DFT results

Y3Ir2In3 (P-62m) | r²SCAN | magnetic moment per formula unit: 0.00 μB
HfTaMoSe6 (P3) | r²SCAN+rVV10 (remark: the magnetic order is undecided) | total magnetic moment per formula unit: 0.19 μB